Computed values

tetragonal CaSn2Bi in P4/mmm by r2SCAN+rVV10 -> cell volume V (4 atoms) 110.9 Å³
cubic Cd4SnSiO8 in F-43m by PBE+D3 -> cell volume V 743.0 Å³, number of atoms in the cell 56, volume per atom 13.27 Å³
rhombohedral Mg2HgZn2Se5 in R3m by LDA -> cell volume V (hexagonal axes) 731.7 Å³, number of formula units Z 3, volume per atom 24.39 Å³
monoclinic Si4CSnGe2 in Cm by MACE-MPA-0 (machine-learned potential) -> cell volume V (Z = 2) 316.9 Å³, volume per atom 19.81 Å³
cubic NbRuFeIn in F-43m by r²SCAN -> cell volume V (16 atoms) 242.0 Å³
hexagonal SmCuCd in P-62m by r²SCAN -> cell volume V 193.3 Å³, number of atoms in the cell 9
LN-type zinc metastannate by PBEsol -> cell volume V (hexagonal axes, 30 atoms) 339.5 Å³
hexagonal SrIn2P2 in P6_3/mmc by PBE -> cell volume V 269.6 Å³, number of formula units Z 2